Calculated properties

r2SCAN with HSE06 band edges predicts that a nickel atom occupying an aluminum lattice site (Ni_Al) in wurtzite AlN (P6_3mc) (optimal growth conditions for forming the defect) has a midgap formation energy of 2.73 eV. LDA predicts that a rhenium atom occupying a manganese lattice site (Re_Mn) (site 1 of 2) in Ti4Mn3Rh (Pmmm) (on 1 of 12 sublattice sites) (remark: doubtful: it includes the strain energy of another functional's geometry) has an energy of substitution of 0.10 eV. r2SCAN+rVV10 with HSE06 band edges predicts that a vacant tellurium site (Va_Te) in HgCdTeSe (R3m) (optimal growth conditions for forming the defect) (remark: further charges may be stable) has a midgap formation energy of 1.03 eV. r²SCAN predicts that LaIr2GaSi (P4/nmm) has an interband contribution to ε2 at 3 eV of 15 and an interband contribution to ε2 at 5 eV of 8.0. HSE06 predicts that CsBiTe2 (R-3m) has a calculated Eg of 1.59 eV. r²SCAN gives YSc2AgN (P4/mmm) a net magnetization of 0.20 μB/atom. LDA predicts that NbIr3 (P6_3/mmc) has an electronic density of states near the Fermi level (within about 0.2 eV) of 0.372 states/eV per atom. r2SCAN+rVV10 gives ordered Ba0.5Sr2.5As2 (C2/m) an elastic modulus c46 of 0.2 GPa. r2SCAN+rVV10 gives Ruddlesden-Popper Ba4Zr3S10 (I4/mmm) a splitting of the top two valence bands of 0.00 eV. r²SCAN predicts that LaNiRhGaP (P4/nmm) has an interband contribution to ε2 at 0.5 eV of 64, an interband contribution to ε2 at 0.75 eV of 31, an interband contribution to ε2 at 1 eV of 25, an interband contribution to ε2 at 1.25 eV of 26, an interband contribution to ε2 at 1.5 eV of 21 and an interband contribution to ε2 at 2 eV of 15. HISS gives Ta3W2Ti (Cmm2) an electronic density of states near the Fermi level (within about 0.2 eV) of 0.751 states/eV per atom. r2SCAN+rVV10 predicts that HgGaAlTe2Se2 (C2) has a conduction-band effective mass of 0.19 m_e. r²SCAN predicts that the (10-11) face of K2Pb3ThF12 (P-6) has an E_surf of 0.42 J/m2. r2SCAN+U gives Sr2CoIrO6 (P-1) a θCW of 71 K. r2SCAN+rVV10 gives CaF2(110) [Fm-3m] on AlN(11-20) [P6_3mc] a W_sep of 1.32 J/m2, a smallest cross-interface atomic separation of 1.77 angstrom and a dipole potential step across the interface of -2.21 eV. r²SCAN predicts that RbCdPO4 (P21/m) has a √⟨u_a²⟩ of Rb at 298 K of 0.158 angstrom, a √⟨u_b²⟩ of Rb at 298 K of 0.140 angstrom, a r.m.s. amplitude of thermal vibration of Rb along the c-axis at T = 298 K of 0.111 angstrom, a √⟨u_a²⟩ of Cd at 298 K of 0.093 angstrom, a √⟨u_b²⟩ of Cd at 298 K of 0.128 angstrom and a r.m.s. amplitude of thermal vibration of Cd along the c-axis at T = 298 K of 0.108 angstrom. r2SCAN+U predicts that Cs2MnSn3O8 (R3m) has an energy separation to the next valence band of the same spin of 0.11 eV. r2SCAN+rVV10 gives C4H6N6O3 (C2/c) a bulk modulus K of 17 GPa. r2SCAN+rVV10 gives BaAg2SiTe3Se (Cm) a formation energy relative to the convex hull of 38 meV/atom, a cohesive energy of the solid of 3.63 eV atom⁻¹, a ρ_calc of 5.82 g/cm³ and a formation energy with SOC of -0.671 eV atom⁻¹. r2SCAN+rVV10 predicts that tantalum zirconium hafnium silicon oxide glass (Ta0.32Zr0.31Hf0.25Si0.12O2.16) (remark: a learned potential made the glass) has a density d of 6.64 g/cm³. HSE06 gives Li4RaBi2 (R-3m) a calculated Eg of 0.85 eV. HSE06 gives scheelite-type CaMoO4 (I41/a) an electron Fermi-surface complexity factor calculated with the HSE06 hybrid functional of 1, a me* (HSE06, lightest direction) of 2.30 m_e, a largest principal electron effective mass (HSE06) of 4.85 m_e, a min[E_CB2(k) − E_CB1(k)] for k near the CBM (HSE06) of 0.27 eV, an assured HSE06 conduction-band complexity factor of 1 and an assured electron density-of-states effective mass (HSE06) of 2.81 m_e. HSE06 gives silicon tantalum yttrium oxide glass (Si0.52Ta0.31Y0.17O2.07) (remark: a learned potential made the glass) a calculated gap with tail states of 5.230 eV. r2SCAN+rVV10 predicts that Si-Mg-O glass (cation ratio Si:Mg = 85:15) (remark: a learned potential made the glass; this method failed its lab check; its conductivities tend to be low) has a kAF (T = 100 K) of 0.471 W/mK, a kAF (T = 150 K) of 0.654 W/mK, a kAF (T = 200 K) of 0.780 W/mK, a kAF (T = 250 K) of 0.871 W/mK, a kAF (T = 400 K) of 1.03 W/mK and a kAF (T = 500 K) of 1.09 W/mK. r²SCAN gives MoRh4Zn3 (P4/mmm) a bulk modulus K of 217 GPa. r²SCAN predicts that Zr3AuN (Cmcm) has a minimum Zr–N interatomic distance of 2.26 angstrom and a minimum Zr–Au interatomic distance of 2.86 angstrom. r2SCAN+rVV10 predicts that R-3m LaSb5O12(10-14) on F-43m InP(110) has a W_sep of 0.98 J/m2, a smallest cross-interface atomic separation of 1.63 angstrom and a dipole potential step across the interface of -0.22 eV. r²SCAN predicts that LaZnAsN (R3m) has an elastic modulus c11 of 112 GPa, an elastic modulus c12 of 85.4 GPa, an elastic modulus c13 of 59.0 GPa, an elastic modulus c33 of 85.1 GPa, an elastic modulus c44 of 36.9 GPa and an elastic modulus c14 of 1.4 GPa. r²SCAN predicts that Ti2Rh3Pt3 (Pmmm) has an elastic modulus c44 of 177 GPa, an elastic modulus c55 of 178 GPa and an elastic modulus c66 of 175 GPa. HSE06 predicts that a chemically disordered alloy of Mn0.25Mg0.75Se (F-43m) has a calculated Eg of 3.32 eV. r²SCAN predicts that MgZrP2 (R-3m) has a daylight transmission at 10 nm thickness of 44 %, a hyperbolic bandwidth of 0.00 eV and an interband ε2 averaged over 800–2500 nm of 7.9. r²SCAN gives CuSi3P4 (Fmm2) a bulk modulus K of 99 GPa.